First-principles data

Pd₈Bi₂Sb [C2/m], (100) surface by the study of adsorption in HSE06 (starting from r2SCAN's structures) -> hybrid-DFT (HSE06) adsorption energy for *H -0.19 eV, hybrid-DFT (HSE06) adsorption energy for *S -0.504 eV, E_ads(H) − E_ads(S) (HSE06) 0.32 eV
La3Ta2P2N4 [I4/mmm], (001) surface by the study of adsorption in HSE06 (starting from r2SCAN's structures) -> hybrid-DFT (HSE06) adsorption energy for *H 0.81 eV, hybrid-DFT (HSE06) adsorption energy for *Cl -0.35 eV, E_ads(H) − E_ads(Cl) (HSE06) 1.16 eV
Ag₃Zn₄F₁₂ [Im3̄], (110) surface by the study of adsorption in HSE06 (starting from r2SCAN+rVV10's structures) -> hybrid-DFT (HSE06) adsorption energy for *H -1.85 eV
zinc-blende ZnS [F-43m], (100) surface, slab: large by the study of adsorption in HSE06 (starting from r2SCAN's structures) -> hybrid-DFT (HSE06) adsorption energy for *H 1.78 eV
C40 TaGe₂, (112̄1) surface by the study of adsorption in HSE06 (starting from r2SCAN's structures) -> hybrid-DFT (HSE06) adsorption energy for *H -0.358 eV